Computed values

Hf<sub>2</sub>Ni<sub>9</sub>As [P4/mmm, tetragonal] by r²SCAN → colour CIELAB (L*) 80, colour CIELAB (a*) 2, colour CIELAB (b*) 5, colour CIELAB (C*) 5
KIrF6 [R-3] by r²SCAN → mean Bader charge (K) 0.93 e, mean Bader charge (Ir) 2.51 e, mean Bader charge (F) -0.57 e
Fm-3m HoN(100) on P42/mnm MnF2(110) by r²SCAN+rVV10 with HSE06 band edges (remark: 4f levels left out) → valence offset (film less substrate) 3.92 eV, conduction offset (film less substrate) -0.0697 eV
Pt<sub>5</sub>AgGe [P4/mmm, tetragonal] by r²SCAN → states at the Fermi level per eV per atom of its element (Pt 5d) 0.69, states at the Fermi level per eV per atom of its element (Ag 4d) 0.21, states at the Fermi level per eV per atom of its element (Ge 4s) 0.069, states at the Fermi level per eV per atom of its element (Ge 4p) 0.31
Sr2AuSb [Fm-3m] by r²SCAN+rVV10 and r²SCAN → electron Frohlich coupling 0.280, electron polaron binding 4.9 meV, electron polaron mass 0.18 m_e, hole Frohlich coupling 0.242, hole polaron binding 4.2 meV, hole polaron mass 0.16 m_e
Tl<sub>2</sub>SCl<sub>4</sub>Br<sub>2</sub> [I4/mmm, tetragonal], constrained to the Cs<sub>2</sub>SCl<sub>4</sub>Br<sub>2</sub> lattice by HLE16 → electron effective mass 1.44 m_e
Ca3AlN3 [P21/c], Ca on Al's site, in the growth that favours it most by r²SCAN with HSE06 band edges (remark: further charges may be stable) → formation energy with Fermi level at valence band top (charge +1) 3.00 eV, formation energy with Fermi level at valence band top (charge 0) 2.93 eV, formation energy with Fermi level at valence band top (charge -1) 3.72 eV
BaCa2MgRh [P4/mmm] by r²SCAN → site moments (Ba) 0.15 μB, site moments (Rh) 0.08 μB
Al(100) (Fm-3m)/NdCuS<sub>2</sub>(011) (P2<sub>1</sub>/c) contact by r²SCAN+rVV10 with HSE06 band edges (remark: this method failed a lab check: a barrier's change between two metals on one substrate; 4f levels left out) → electron barrier 0.608 eV, hole barrier 1.46 eV
CuTaWO7 [C2/m] by r²SCAN+rVV10 (remark: the magnetic order is undecided) → largest atomic moment 0.99 μB, magnetisation 0.16 T, size of the spin polarisation at Fermi level 27 %
cubic LaCuO<sub>3</sub> by r²SCAN (remark: The state that began with all its spins parallel has lost its moments, and lies 52 meV per spin above this order in r2SCAN, which is far less than parallel spins do in the model. So its spins don't follow the model, and none of these values can be relied on) → Neel temperature 646 K, mean field temperature 857 K, Curie Weiss temperature -875 K, magnon bandwidth 520 meV, fastest magnon speed 190 km/s
Si<sub>2</sub>N<sub>2</sub>O(010) (Cmc2<sub>1</sub>)/CaO<sub>2</sub>(001) (I4/mmm) interface by r²SCAN+rVV10 → work of separation 1.82 J/m², shortest distance across 1.62 Å, interface dipole 0.84 eV
CdF<sub>2</sub>(111) (Fm-3m)/Na<sub>2</sub>Te(111) (Fm-3m) by r²SCAN+rVV10 with HSE06 band edges → valence offset (film less substrate) -4.18 eV, conduction offset (film less substrate) -1.67 eV
IrIn<sub>6</sub>Sb<sub>2</sub> [P-62m, hexagonal] by r²SCAN+rVV10 (remark: metallic, and in good metals electrons carry most of the heat) → bulk over shear modulus 8.03, longitudinal sound speed 3.01 km/s, transverse sound speed 0.98 km/s, mean sound speed 1.12 km/s, Debye temperature 115 K, minimum lattice thermal conductivity 0.33 W/(m K)
ReH7C2O5 [P-1] by r²SCAN+rVV10 → elastic constant (C45) 0.1 GPa, elastic constant (C46) 1.4 GPa, elastic constant (C56) 0.4 GPa
ZnIn2SnO6 [Ibca] by a fit to the RPA's screening (on r²SCAN's bands) → inverse range of the screening 1.41 Å⁻¹
Na2ScBiSe2S2 [P2/m], +0.5% biaxial strain in the (001) plane by vdW-DF-cx → volume 23.5 Å³/atom
tetragonal perovskite BaTiO<sub>3</sub>, lanthanum dopant on a titanium site by HSE (remark: further charges may be stable; By its imaginary polar vibration the perfect crystal would distort at 0 K, and these numbers are for the undistorted form) → transition level above valence band (0/-1) 0.35 eV, transition level below conduction band (0/-1) 3.00 eV
beta-Si<sub>3</sub>N<sub>4</sub>, palladium interstitial by HSE → zero phonon line (electron capture at charge +1) 3.75 eV, mean phonon energy (electron capture at charge +1) 78 meV, classical barrier to nonradiative capture (electron capture at charge +1) 2.45 eV, emission peak if radiative (electron capture at charge +1) 2.89 eV, emission width at 300 K (electron capture at charge +1) 0.64 eV
RhPdSn4 [P4/mmm] by r²SCAN → bulk modulus 100 GPa
C8H26O4Pt2 [P-1] by r²SCAN+rVV10 → electrons per atom (filled shells, Pt 5d) 8.1, band centre from the valence band top (filled shells, Pt 5d) -2.27 eV, electrons per atom (filled shells, H 1s) 0.7, band centre from the valence band top (filled shells, H 1s) -5.17 eV, electrons per atom (filled shells, C 2p) 3.3, band centre from the valence band top (filled shells, C 2p) -4.37 eV
α-HgS, holes by r²SCAN+SOC → Seebeck coefficient at 600 K (doping 1e+18 per cm³) 719 μV/K, Seebeck coefficient at 600 K (doping 1e+19 per cm³) 521 μV/K, Seebeck coefficient at 600 K (doping 1e+20 per cm³) 324 μV/K, Seebeck coefficient at 600 K (doping 1e+21 per cm³) 137 μV/K
Y<sub>4</sub>O<sub>4</sub>S<sub>3</sub> [Amm2, orthorhombic], electrons by HSE06+SOC → Seebeck coefficient at 900 K (doping 1e+18 per cm³) -654 μV/K, Seebeck coefficient at 900 K (doping 1e+19 per cm³) -456 μV/K, Seebeck coefficient at 900 K (doping 1e+20 per cm³) -263 μV/K, Seebeck coefficient at 900 K (doping 1e+21 per cm³) -96 μV/K
BaHfN<sub>2</sub> [P4/nmm, tetragonal], sulfur dopant on a nitrogen site, Wyckoff position 2c at (0.25, 0.25, 0.68), growth conditions giving the defect its lowest formation energy by r²SCAN with HSE06 band edges (remark: further charges may be stable) → formation energy with Fermi level at valence band top (charge 0) 2.05 eV